{"compound": "Co3S4", "space_group": "Fd-3m", "method": "BEEF-vdW", "remark": "in its own antiferromagnetic order", "total magnetic moment per atom [Bohr magnetons per atom]": 0.00}
{"compound": "Sr2SbBr", "space_group": "R-3m", "method": "PET-OMAD-S (machine-learned potential)", "bulk modulus K [GPa]": 25}